Calculated properties

## MgMoZr2 (P4/mmm), (110) surface plane, 4.8 Å slab
mBEEF results
work function: 3.8 eV

## V2PdN (R-3m)
GGA-PBEsol results
lowest optical phonon at the zone centre (negative if imaginary): 76.62 cm⁻¹
resistivity from phonons at 300 K (in the basal plane): 17.08 μΩ cm
resistivity from phonons at 300 K (along c): 36.16 μΩ cm
electron-phonon coupling constant λ: 0.553
electrons' mean free path at 300 K: 3.842 nm

## Co3Al (Fm-3m)
r²SCAN results
net moment: 1.2 μB per atom

## Ga2LaZn2 (I4/mmm)
r²SCAN results
field gradient Vzz (La): 6.00 ×10²¹ V/m²
field gradient's asymmetry (La): 0.00
quadrupole coupling size (La): 29.9 MHz
highest NQR line (La): 6.41 MHz
field gradient Vzz (Zn): -3.53 ×10²¹ V/m²
field gradient's asymmetry (Zn): 0.00

## amorphous Ge0.9Sc0.1O1.42N0.35 on 4H-SiC
r²SCAN with hybrid band edges results
remark: a learned potential made the glass
hole barrier: 2.198 eV

## Ga5La3NbO14 (C2)
HSE results
computed least direct gap: 2.23 eV

## Ge2La2NbTi (P-4m2), (001) in-plane biaxial strain of +2%
r²SCAN results
strain normal to the (001) plane: -2.637 %

## rock-salt lead sulfide, under uniaxial strain of +1% in the [110] direction
HSE results
lowest optical phonon at the zone centre (negative if imaginary): 21.99 cm⁻¹

## AuCa3Ni (C2/m)
r²SCAN results
volume: 26 Å³ per atom

## CdSi11Y16 (P-4)
r²SCAN results
remark: the magnetic order is undecided
net moment: 0.1 μB per atom

## La2ReO5 (I4/m)
r²SCAN results
mean Bader basin volume (La): 18.3 Å³
mean Bader basin volume (Re): 13.4 Å³
mean Bader basin volume (O): 14.1 Å³

## BaAgAuGeSe4 (C2)
r²SCAN+rVV10 results
field gradient Vzz (Ge): -2.00 ×10²¹ V/m²
field gradient's asymmetry (Ge): 0.13
quadrupole coupling size (Ge): 9.46 MHz
highest NQR line (Ge): 1.57 MHz

## Zn4Sn3O10 (P-421m)
r²SCAN results
density: 6.45 g/cm³
energy above competing phases: 84 meV/atom
cohesive energy: 4.27 eV/atom

## O6Sr2TaZr (Fm-3m), under uniaxial strain of -0.5% in the [110] direction
r²SCAN results
density of states within about 0.2 eV of the Fermi level: 0.197 states/eV per atom
energy relative to the unstrained cell: 0.202 meV/atom
uniaxial stress, positive in tension: -0.943 GPa

## boron sulfide-I
r²SCAN+rVV10 results
energy of formation: -0.5 eV per atom
measured: formation enthalpy -60.3 kcal/mol, or -0.523 eV/atom (298.15 K, crystalline)

## SnTe3 (P4/mmm)
MACE-MPA-0 (machine-learned potential) results
volume: 33 Å³ per atom